DFT results

Calculations on La2Zn3Ga4Al (space group P-4m2) with r2SCAN meta-GGA yield a quadrupole coupling size (Al) of 6.38 MHz and a highest NQR line (Al) of 1.91 MHz.